DFT results

Crystal, Functional, Result
Cu₃Sn(001) grown on HoTe(100), r2SCAN+rVV10, work of separation per unit area 1.46 J m-2; d_min (film–substrate) 2.87 angstrom; contact potential across the interface 1.31 eV
cubic CsPbBr₃(110) grown on Ba₄Ta₂O₉(10-10), r2SCAN+rVV10, work of separation per unit area 0.735 J m-2; d_min (film–substrate) 2.32 angstrom; interface dipole 1.76 eV
PtCoO₂(01-12) grown on Na(110), r2SCAN+rVV10, work of separation per unit area 1.55 J m-2; d_min (film–substrate) 2.21 angstrom; contact potential across the interface 2.28 eV
HfS₂(0001) grown on La₂O₂S(0001), r2SCAN+rVV10, work of separation per unit area 0.362 J m-2; d_min (film–substrate) 3.02 angstrom; interface dipole 0.390 eV